Computed values

Q: What does r²SCAN give for S4Sc3Sr (R-3m)?
A: The unit cell volume (hexagonal axes, 24 atoms) is 470.9 Å³.

Task: estimate the MACE-MPA-0 (machine-learned potential) result for NdCuSi (P63/mmc).
Answer: unit cell volume 122.2 Å³, number of formula units Z 2 and volume per atom 20.36 Å³

Q: What does r²SCAN give for La4Ni3Ru (Pmm2)?
A: The volume of the unit cell is 182.6 Å³ and the number of atoms in the cell is 8.

Task: estimate the r²SCAN result for Cd5Pt2 (Ibam).
Answer: unit-cell volume (28 atoms) 541.0 Å³

Task: estimate the r2SCAN+rVV10 result for AsBaS2 (C2).
Answer: unit cell volume 442.7 Å³ and number of formula units Z 4

Q: What does r²SCAN give for Mg7TiH16 (Fm-3m)?
A: The cell volume is 817.9 Å³ and the number of formula units Z is 4.

Q: What does GGA-PBEsol give for AuNi2W (P4/mmm)?
A: The volume of the unit cell is 53.30 Å³, the number of atoms in the cell is 4 and the volume per atom is 13.32 Å³.

Q: What does GGA-PBEsol give for V3Mo4 (I4/mmm)?
A: The cell volume (14 atoms) is 198.8 Å³.

Q: What does r2SCAN+rVV10 give for Mo4S3SeTe4 (P3m1)?
A: The unit cell volume (12 atoms) is 262.4 Å³.

Task: estimate the r²SCAN result for GeSi3Sn2 (P3m1).
Answer: volume of the conventional unit cell (6 atoms) 149.2 Å³

Q: What does r²SCAN give for CaCu4O6Sr (Pmm2)?
A: The cell volume V (12 atoms) is 152.9 Å³.

Q: What does r²SCAN give for HfIrPd2 (P4/mmm)?
A: The cell volume V is 62.44 Å³ and the number of formula units Z is 1.